Calculated properties

r²SCAN+rVV10 shifted to the HSE06 gap run on triclinic Ra2Te3 (P-1, triclinic) finished: E_onset (direct absorption, α = 10/μm) = 2.15 eV, ideal solar cell efficiency η (thickness L = 0.5 μm, direct absorption) = 21.3 %
r²SCAN+rVV10 shifted to the HSE06 gap run on Cs2PaAt6 (Fm-3m) finished: E_onset (direct absorption, α = 10/μm) = 4.79 eV, direct contribution to the absorption coefficient at 589 nm = 0.00 per μm, ideal solar cell efficiency η (thickness L = 0.5 μm, direct absorption) = 0.1 %
r²SCAN shifted to the HSE06 gap run on rock-salt NaF (Fm-3m) finished: E_onset (direct absorption, α = 10/μm) = 8.99 eV, direct contribution to the absorption coefficient at 589 nm = 0.00 per μm, ideal solar cell efficiency η (thickness L = 0.5 μm, direct absorption) = 0.0 %
r²SCAN shifted to the HSE06 gap run on cubic Cs2ZnOs(CN)6 (Fm-3m, cubic) finished: E_onset (direct absorption, α = 10/μm) = 5.74 eV, direct contribution to the absorption coefficient at 589 nm = 0.00 per μm, ideal solar cell efficiency η (thickness L = 0.5 μm, direct absorption) = 0.0 %
r²SCAN+rVV10 shifted to the HSE06 gap run on cubic Fr2NaLuI6 (Fm-3m, cubic) finished: E_onset (direct absorption, α = 10/μm) = 4.79 eV, direct contribution to the absorption coefficient at 589 nm = 0.00 per μm, ideal solar cell efficiency η (thickness L = 0.5 μm, direct absorption) = 0.0 %
r²SCAN shifted to the HSE06 gap + SOC run on cubic Cs2TlIrCl6 (Fm-3m, cubic) finished: E_onset (direct absorption, α = 10/μm) = 4.06 eV, direct contribution to the absorption coefficient at 589 nm = 0.00 per μm, ideal solar cell efficiency η (thickness L = 0.5 μm, direct absorption) = 3.0 %
r²SCAN shifted to the HSE06 gap run on Am2Hf2O7 pyrochlore finished: E_onset (direct absorption, α = 10/μm) = 3.25 eV, direct contribution to the absorption coefficient at 589 nm = 0.00 per μm, ideal solar cell efficiency η (thickness L = 0.5 μm, direct absorption) = 3.3 %
r²SCAN shifted to the HSE06 gap run on cubic Ra2HfSnO6 (Fm-3m, cubic) finished: E_onset (direct absorption, α = 10/μm) = 6.23 eV, direct contribution to the absorption coefficient at 589 nm = 0.00 per μm, ideal solar cell efficiency η (thickness L = 0.5 μm, direct absorption) = 0.0 %
r²SCAN+rVV10 shifted to the HSE06 gap run on tetragonal AcSbOS2 (P4/nmm, tetragonal) finished: E_onset (direct absorption, α = 10/μm) = 1.04 eV, direct contribution to the absorption coefficient at 589 nm = 50 per μm, ideal solar cell efficiency η (thickness L = 0.5 μm, direct absorption) = 22.2 %
r²SCAN shifted to the HSE06 gap run on cubic Na6VH8 (Fm-3m, cubic) finished: E_onset (direct absorption, α = 10/μm) = 5.86 eV, direct contribution to the absorption coefficient at 589 nm = 0.00 per μm, ideal solar cell efficiency η (thickness L = 0.5 μm, direct absorption) = 0.1 %
r²SCAN+U shifted to the HSE06 gap run on monoclinic Na3CoF7 (Cm, monoclinic) finished: E_onset (direct absorption, α = 10/μm) = 2.10 eV, ideal solar cell efficiency η (thickness L = 0.5 μm, direct absorption) = 14.9 %
r²SCAN shifted to the HSE06 gap + SOC run on Rb2UHfO6 (Fm-3m) finished: E_onset (direct absorption, α = 10/μm) = 4.29 eV, direct contribution to the absorption coefficient at 589 nm = 0.00 per μm, ideal solar cell efficiency η (thickness L = 0.5 μm, direct absorption) = 1.3 %